First-principles data

the bismuth tin selenide Bi6SnSe10 in R-3m, #166 was studied in r2SCAN+rVV10, where its hole effective mass in the ab plane equals 1.0 mₑ and its hole effective mass along [001] equals 2.4 mₑ.

the calcium copper phosphide CaCu4P2 in P42/mnm, #136 was studied in DFT (r2SCAN), where its phonon cutoff energy equals 43 meV.

VIrRh intermetallic in P63/mmc, #194 was studied in DFT (r2SCAN), where its formation energy from the elements equals -0.44 eV/atom.

A substitutional Al impurity at the Nb site (Al_Nb) in hafnium niobium telluride HfNbTe4 in P-3m1, #164 (1 out of 4) was studied in r2SCAN+D3(BJ), where its substitutional energy equals 0.64 eV.

Within r2SCAN+SOC, Ni9Pt2Cu intermetallic in P4/mmm, #123 is found to have a spin-only saturation magnetization μ₀M_s of 0.63 T.

Within r2SCAN+rVV10, a-Sn0.6Zn0.22In0.12Zr0.06O1.72 (remark: a learned potential made the glass) is found to have a mass density ρm of 6.389 g/cc, an E of 127.846 GPa, a mean cationic coordination number ⟨CN⟩ of 5.606, an average bond length of 2.072 angstrom and a formation energy per atom (E_form) of -1.856 eV/atom.

Within hybrid DFT (HSE06), holes trapped by the film itself in a-La–O (40 at.% La and 60 at.% O) (arithmetic mean over sites) (remark: this method failed its lab check; a learned potential made the glass) is found to have a Hubbard correlation energy U_eff of the center with charge +1 of -0.85 eV.

Ba3SrIn intermetallic in C2/m, #12 was studied in DFT (r2SCAN), where its magnetic moment per atom equals 0.00 μB/atom.

Within DFT (r2SCAN), a (113)-oriented surface of LuTi2Ni4Pd5 intermetallic in P4/mmm, #123 (spin-paired calculation) is found to have an E_surf of 1.94 J m-2.

NbNi3 in contact with 6H-SiC(0001) was studied in r2SCAN with HSE06 band edges (remark: this method failed its lab check), where its n-SBH equals 1.28 eV and its p-SBH equals 1.63 eV.

the potassium zinc oxide K3Zn2O4 in C2/c, #15 was studied in DFT (r2SCAN), where its saturation magnetic polarisation Js equals 0.080 T and its spin polarization of the density of states at the Fermi level equals -99 %.

Within DFT (r2SCAN), Sr2RhPt3Ga4 intermetallic in P-4m2, #115 is found to have a 4p-projected electron count per Ga site in the occupied bands of 2.2 and a gallium 4p band centre (filled states only, Fermi level at zero) of -3.29 eV.